- C26H26S2 [P-1, #2]: r2SCAN+rVV10 shifted to the HSE06 gap refractive index at 589 nm (at 42° from a) 1.63, refractive index at 589 nm (at 45° from c) 2.02, refractive index at 589 nm (at 48° from a) 2.38
- Ti2NbAl9 [Fmmm, #69]: HSE06 hybrid DFT density of states within about 0.4 eV of the Fermi level 0.269 states/eV per atom, shear modulus (Hill average) 104.4 GPa, Young's modulus (Hill average) 243.7 GPa, highest zone-centre vibration of the computed cell 383.5 cm⁻¹, energy of mixing from TiAl3 and NbAl3 in the I4/mmm structure 0.869 meV/atom, Poisson's ratio (Hill average) 0.167
- ScTaMo4 [F-43m, #216]: PET-MAD-S 1.6 (machine-learned potential) lowest optical phonon at the zone centre (negative if imaginary) 142.6 cm⁻¹
- 3R-GaSe, phosphorus replacing selenium (P_Se), 3a site at x = 0, y = 0, z = 0.48, growth conditions giving the lowest defect formation energy: r2SCAN+rVV10 with HSE06 band edges formation energy with Fermi level at valence band top (charge 0) 1.46 eV, formation energy with Fermi level at valence band top (charge -1) 1.52 eV
- Ca2Pd4CuSb3 [P-4m2]: r2SCAN meta-GGA shear modulus 16.2 GPa, Young's modulus 45.8 GPa, Poisson ratio 0.42, density 7.34 g/cm³, hydrostatic bulk modulus 87.6 GPa
- K2Zn3O4 [C2/c, #15]: HSE06 hybrid DFT calculated least direct gap 3.12 eV
- Sr3TiMo2O9 [C2]: r2SCAN+U gap slope with pressure -10.0 meV/GPa, calculated gap slope with log volume 1.81 eV, calculated least direct gap slope with log volume 1.42 eV, log moment slope with log volume 0.48, hydrostatic bulk modulus 180 GPa
- Y5Zr4 [I4/mmm, #139]: r2SCAN meta-GGA log moment slope with log volume 3.53, hydrostatic bulk modulus 52.9 GPa
- RhPdBi6 [C2/m]: r2SCAN+rVV10 states at Fermi level with spin-orbit coupling 0.44 per eV per atom
- Y2Cu3Au [Imm2, #44]: r2SCAN meta-GGA absorption of a small sphere in water (400 to 700 nm) 28 μm²/μm³, absorption of a small sphere in water (700 to 1350 nm) 4.9 μm²/μm³
- Ra2Ta2O7 [Cmcm, #63]: r2SCAN+rVV10 energy of formation -3.3 eV per atom
- Ac2MgCoO6 [Fm-3m, #225]: HSE06 hybrid DFT sizes of the largest moments within atomic spheres (Co) 0.99 μB
- Y2O2S [Immm, #71]: r2SCAN+SOC valence spin splitting 0.00 meV, valence spin splitting coefficient α 0.00 eV Å, conduction spin splitting 0.00 meV, conduction spin splitting coefficient α 0.00 eV Å
- Zr6PtSb2 [P-62m, #189]: PBEsol+SOC phonon energy below which half of the resistivity at 77 K lies 13 meV
- PbSi7P10 [P1, #1]: r2SCAN meta-GGA band centre from the valence band top (filled shells, P 3p) -3.04 eV
- 4H-SiC [P63mc, #186], scandium replacing carbon (Sc_C), Wyckoff position 2b at (1/3, 2/3, 0.44): HSE06 hybrid DFT (remark: further charges may be stable) zero phonon line (hole capture at charge -1) 2.94 eV, relaxation energy (hole capture at charge -1) 0.48 eV, mean phonon energy (hole capture at charge -1) 46 meV, lower bound on the Huang Rhys factor (hole capture at charge -1) 10.4, classical barrier to nonradiative capture (hole capture at charge -1) 3.15 eV, emission peak if radiative (hole capture at charge -1) 2.46 eV
- Sb8Se3S9 [P-1, #2]: r2SCAN+rVV10 mean on site force constant (Sb) 108 N/m, mean on site force constant (Se) 99 N/m, mean on site force constant (S) 93 N/m
- β-SO3 [P21/c, #14], (10-2) surface plane: r2SCAN meta-GGA surface energy 0.0 J/m²
- Cs (110) [Im-3m] contact on ZnS (110) [F-43m]: r2SCAN+rVV10 with HSE06 band edges (remark: this method failed a lab check: a barrier's change between two metals on one substrate) electron barrier 0.543 eV, hole barrier 2.86 eV
- BaSn2O3 [C2/c, #15], external pressure of 1 GPa: GGA-PBEsol volume 20 Å³ per atom
- HfZn [P4/mmm, #123], lattice fixed to that of TiZn: r2SCAN+SOC resistivity times mean free path, ρλ (in the basal plane) 7.145 10⁻¹⁶ Ω m², resistivity times mean free path, ρλ (along c) 13.70 10⁻¹⁶ Ω m²
- Ru3PtGeSi3 [P4mm, #99], (110) surface plane, 10.6 Å slab: r2SCAN meta-GGA surface energy 0.9 J/m²
- Cd4SeS3 [Pmn21, #31], T = 300 K: r2SCAN+rVV10 frequency below which heat is carried in 100 nm grains (50%) 39 cm-1, frequency below which heat is carried in 100 nm grains (90%) 97 cm-1
- Zr5Sn3Si [P63/mcm, #193], (11-20) surface plane: r2SCAN meta-GGA surface energy 1.6 J/m²
- Sr2Ni2Sn2N [C2/m, #12]: r2SCAN meta-GGA bulk modulus 49 GPa
- C10H18Al2N2O12 [C2]: r2SCAN+rVV10 electron mass (at 14° from the normal to the bc plane) 4.4 m_e, electron mass (along b) 4.8 m_e, electron mass (at 14° from c) 6.4 m_e
- U2ZrSe6 [C2/m, #12]: r2SCAN+rVV10 volume 29 Å³ per atom
- Y3CuAl3Si2 [P31m, #157], cadmium replacing aluminum (Cd_Al), 1 out of 9: r2SCAN+SOC (remark: doubtful: it includes the strain energy of another functional's geometry) substitution energy 0.5 eV
- amorphous Si52Al48 oxynitride with 20% N: r2SCAN+rVV10 (remark: a learned potential made the glass) density 2.79 g/cm³
- ZrCu5 [P6/mmm], neutral Cu vacancy (12-fold site), 36-atom cell: GGA-PBEsol density of states within about 0.4 eV of the Fermi level 0.715 states/eV per atom
- Yb2CoRuO6 [P-1, #2]: r2SCAN+U states at the Fermi level per eV per atom of its element (Yb 5d) 0.062, states at the Fermi level per eV per atom of its element (Yb 4f) 3.35, states at the Fermi level per eV per atom of its element (Co 3d) 0.045, states at the Fermi level per eV per atom of its element (Ru 4d) 1.52, states at the Fermi level per eV per atom of its element (O 2p) 0.12
- Sr2Al2TiGeO6(BO3)2 [P-3]: r2SCAN meta-GGA volume 12 Å³ per atom